First-principles data

With HSE06 hybrid DFT, we obtain for V on Pd's site in Na2PdO2 [Immm] a transition level above valence band (+1/0) of 1.85 eV and a transition level below conduction band (+1/0) of 1.26 eV.